First-principles data

According to DFT (r2SCAN), BaFe2Cr2O8 in R-3, #148 has a total spin moment of 0.00 μB per formula unit.
At the DFT (r2SCAN) level, HfTaCN in P6_3mc, #186 shows a magnetic moment of 0.00 μB/formula unit.